[ensemble Monte Carlo (on r2SCAN's valleys corrected by HSE06)] silver indium tin selenide (AgInSnSe4) (space group I-4), bands: hse06, direction: fastest, kelvin: 300, field: 100, length: 50: average electron velocity over the first 50 nm at 100 kV/cm = 2.56 10⁷ cm/s, electron drift mobility in the field direction from Monte Carlo simulation = 720 cm² V⁻¹ s⁻¹
[ensemble Monte Carlo (on r2SCAN's valleys corrected by HSE06, with an input set by hand)] Ga2ZnGeN4 (space group Pmn2_1), bands: hse06, direction: fastest, kelvin: 300, field: 100, length: 50, alpha: 0.25 (remark: with an input chosen by hand): average electron velocity over the first 50 nm at 100 kV/cm = 2.31 10⁷ cm/s, electron drift mobility in the field direction from Monte Carlo simulation = 1700 cm² V⁻¹ s⁻¹